DFT results

CdI2 (R-3m) | PBE+D3(BJ) (remark: doubtful) | lattice thermal conductivity along the c axis at 300 K 0.468 W/(m K)
ordered ZnS0.5Se0.5 (P-4m2, No. 115) | DFT-PBEsol (remark: doubtful) | lattice thermal conductivity along the c axis at 300 K 17.12 W/(m K)